r²SCAN+rVV10 gives monoclinic CrMn2I3Br4 (C2/m, No. 12) an energy of formation of -0.81 eV per atom.

r²SCAN+U predicts that cubic FeLiRb2F6 (Fm-3m, No. 225) has an energy of formation of -2.98 eV per atom.

r²SCAN gives orthorhombic Al3MoB8 (Cmmm, No. 65) an energy of formation of -0.12 eV per atom.

r²SCAN predicts that hexagonal InCdLa (P6_3mc, No. 186) has an energy of formation of -0.63 eV per atom.